DFT results

We ran PET-OMat-S (machine-learned potential) on GePb$_5$ [No. 156] and found that its unit cell volume (Z = 1) is 239.9 Å³.
We ran PBE on RuNi$_3$GeSi$_3$ [No. 6] and found that its unit cell volume is 103.7 Å³ and its number of atoms in the cell is 8.
When NaGaSi$_3$O$_8$ [No. 2] is calculated with r²SCAN, the unit cell volume (Z = 2) is 336.2 Å³ and the volume per atom is 12.93 Å³.
When YIn(PO$_4$)$_2$ [No. 119] is calculated with HSE06, the unit cell volume is 276.7 Å³, the number of formula units Z is 2 and the volume per atom is 11.53 Å³.
When CsCl-type LiI is calculated with PET-OMAD-S (machine-learned potential), the unit cell volume is 55.38 Å³ and the number of atoms in the cell is 2.
We ran LDA on Sn$_2$Ge$_5$S$_7$ [No. 166] and found that its unit cell volume (hexagonal axes) is 849.8 Å³, its number of formula units Z is 3 and its volume per atom is 20.23 Å³.
When PdAs$_4$ [No. 14] is calculated with r²SCAN, the unit cell volume is 203.5 Å³ and the number of formula units Z is 2.
We ran r²SCAN on NiPd$_8$Cu$_2$ [No. 12] and found that its unit cell volume is 309.8 Å³, its number of formula units Z is 2 and its volume per atom is 14.08 Å³.
We ran r²SCAN on Cs5GdO4 [Cm] and found that its unit cell volume (20 atoms) is 582.0 Å³ and its volume per atom is 29.10 Å³.
When Sr$_3$Co$_2$O$_5$F$_2$ [No. 139] is calculated with PBE+U, the unit cell volume (Z = 2) is 320.4 Å³.
When NbW$_3$S$_7$Se [No. 156] is calculated with rev-vdW-DF2, the unit cell volume (12 atoms) is 222.4 Å³.
When SrAl$_4$ [No. 139] is calculated with PBE, the unit cell volume (Z = 2) is 223.6 Å³ and the volume per atom is 22.36 Å³.